Simulation summary

InCaRb2OF5 in I4mm
functional: derived from HSE06, and from the study of self-trapping (r²SCAN, with the carrier's self-interaction removed), with any spin-orbit correction
calculated band gap, with any spin-orbit shift, less the depth of the self-trapped electron's level: 1.53 eV

α-NbO2 in I41/a
functional: derived from HSE06, and from the study of self-trapping (r²SCAN, with the carrier's self-interaction removed), with any spin-orbit correction
calculated band gap, with any spin-orbit shift, less the depth of the self-trapped electron's level: 1.07 eV

TiGeO4 in Cmmm
functional: derived from HSE06, and from the study of self-trapping (r²SCAN, with the carrier's self-interaction removed), with any spin-orbit correction
calculated band gap, with any spin-orbit shift, less the depth of the self-trapped electron's level: 2.28 eV

MgZnWO5 in C2/m
functional: derived from HSE06, and from the study of self-trapping (r²SCAN, with the carrier's self-interaction removed), with any spin-orbit correction
calculated band gap, with any spin-orbit shift, less the depth of the self-trapped electron's level: 2.70 eV

NaCaBiWO6 in Pna21
functional: derived from HSE06, and from the study of self-trapping (r²SCAN, with the carrier's self-interaction removed), with any spin-orbit correction
calculated band gap, with any spin-orbit shift, less the depth of the self-trapped electron's level: 1.46 eV

TeSO4 in Cc
functional: derived from HSE06, and from the study of self-trapping (r²SCAN, with the carrier's self-interaction removed), with any spin-orbit correction
calculated band gap, with any spin-orbit shift, less the depth of the self-trapped electron's level: 1.26 eV